Ce5O12Ti2 in C2/m, temperature: 300, mass of: Ti, mass: 140.0 by Boltzmann equation in r²SCAN, with Ti's mass set to 140 → mean phonon Γ/ω at 300 K (r2SCAN BTE, atomic mass of one species altered) 3.46 %, off-diagonal share of the phonon thermal conductivity at 300 K from r2SCAN Boltzmann transport with one atomic species assigned a different mass 13.62 %, four-phonon contribution to the total scattering rate of heat-carrying phonons at 300 K with one element's mass modified (BTE, r2SCAN) 15.7 %, mean free path above which phonons carry half of the heat at 300 K (Boltzmann transport equation, r²SCAN, altered mass for one element) 26.9 nm